First-principles data

Q: What does r²SCAN+rVV10 give for Sr₂Y₃Pd₉P₇ [P6̄]?
A: The cell volume V (21 atoms) is 365.0 Å³.

Q: What does MACE-MPA-0 (machine-learned potential) give for Lu2Si2O7 [Fd-3m]?
A: The unit-cell volume is 870.5 Å³ and the number of atoms in the cell is 88.

Q: What does EAM (force field) give for Ti6AgAu [Pm-3]?
A: The unit cell volume (8 atoms) is 147.0 Å³ and the volume per atom is 18.37 Å³.

Task: estimate the PBEsol result for Ca2PdH4 [I4/mmm].
Answer: unit cell volume (Z = 2) 166.9 Å³

Q: What does PBE give for TlScTe₂ [P4/mmm]?
A: The unit-cell volume is 113.2 Å³ and the number of atoms in the cell is 4.

Q: What does PBE+D3(BJ) give for GaYN₂ [P4̄m2]?
A: The volume of the unit cell is 58.48 Å³ and the number of atoms in the cell is 4.

Q: What does PBE give for TiBr₂ [P3̄m1]?
A: The unit cell volume is 87.63 Å³ and the number of formula units Z is 1.

Task: estimate the HISS result for BaSr₃Mg₂As₄ [Cm].
Answer: volume of the conventional unit cell 595.1 Å³ and number of atoms in the cell 20

Task: estimate the PET-OMAD-S (machine-learned potential) result for TeSe [P63mc].
Answer: volume of the conventional unit cell (Z = 2) 166.6 Å³ and volume per atom 41.65 Å³

Task: estimate the HSE06 result for Mg₂ZrRh₄Ge [P4/mmm].
Answer: cell volume V (Z = 1) 118.5 Å³

Task: estimate the r²SCAN result for MoCo2CuAl4 [R-3m].
Answer: unit cell volume (hexagonal axes, Z = 3) 305.0 Å³

Task: estimate the rVV10 result for FeV2O4 [Fd-3m].
Answer: volume of the conventional unit cell (Z = 8) 602.6 Å³

Task: estimate the r²SCAN result for CaMn₂NP [Cmcm] (remark: doubtful).
Answer: unit-cell volume 272.8 Å³ and number of atoms in the cell 20

Q: What does r²SCAN give for CuSi₂P₃ [Imm2]?
A: The volume of the conventional unit cell is 213.6 Å³, the number of atoms in the cell is 12 and the volume per atom is 17.80 Å³.

Task: estimate the PBEsol result for Nb₂O₅ [P2/m].
Answer: cell volume 96.65 Å³ and number of formula units Z 1

Task: estimate the r²SCAN result for VMnRu2 [Fm-3m].
Answer: unit-cell volume 214.7 Å³, number of formula units Z 4 and volume per atom 13.42 Å³

Task: estimate the r²SCAN result for Al₅InN₆ [P31m].
Answer: unit-cell volume 133.7 Å³ and number of atoms in the cell 12

Q: What does r²SCAN+U give for NaNi₂SbO₆ [C2/m]?
A: The volume of the unit cell is 254.8 Å³ and the number of formula units Z is 2.

Task: estimate the r²SCAN+rVV10 result for SrBi₃O₄I₃ [I4mm].
Answer: cell volume V 515.7 Å³ and number of atoms in the cell 22

Task: estimate the MACE-MPA-0 (machine-learned potential) result for Ta4NiP [P4/mcc].
Answer: conventional cell volume (12 atoms) 187.4 Å³ and volume per atom 15.61 Å³

Q: What does r²SCAN give for hexagonal Gd₂O₂S [P3̄m1]?
A: The volume of the unit cell (5 atoms) is 85.85 Å³ and the volume per atom is 17.17 Å³.

Task: estimate the r²SCAN+rVV10 result for BiNiSe [Pmn2₁].
Answer: volume of the conventional unit cell (Z = 2) 122.8 Å³

Q: What does r²SCAN give for Rh₃CuSn₂ [C2/m]?
A: The unit cell volume (Z = 2) is 184.4 Å³ and the volume per atom is 15.37 Å³.

Q: What does r²SCAN give for Ac2ZnTiO6 [Fm-3m]?
A: The unit-cell volume (40 atoms) is 508.4 Å³ and the volume per atom is 12.71 Å³.

Task: estimate the MACE-MPA-0 (machine-learned potential) result for LuInOSe₂ [P4/nmm].
Answer: unit-cell volume (10 atoms) 213.1 Å³

Q: What does r²SCAN give for MgSe [R3m]?
A: The unit cell volume (hexagonal axes, 18 atoms) is 471.3 Å³.

Q: What does PBEsol give for CeCuOTe [P4/nmm]?
A: The conventional cell volume is 149.8 Å³ and the number of formula units Z is 2.

Task: estimate the r²SCAN+U result for La₃CoGa₂O₉ [P3̄m1].
Answer: unit cell volume (Z = 1) 170.9 Å³

Task: estimate the PBEsol result for WP [P6̄m2].
Answer: cell volume V (Z = 1) 28.55 Å³ and volume per atom 14.28 Å³

Q: What does r²SCAN+rVV10 give for RbOsCl6 [F-43m]?
A: The unit-cell volume (Z = 4) is 935.4 Å³ and the volume per atom is 29.23 Å³.

Task: estimate the r²SCAN+rVV10 result for RaAl₂Te₄ [Cccm].
Answer: volume of the conventional unit cell (28 atoms) 1027 Å³ and volume per atom 36.69 Å³

Task: estimate the MACE-MPA-0+D3(BJ) (machine-learned potential) result for Al₅Sb₃As₂ [C2].
Answer: conventional cell volume 521.7 Å³, number of formula units Z 2 and volume per atom 26.09 Å³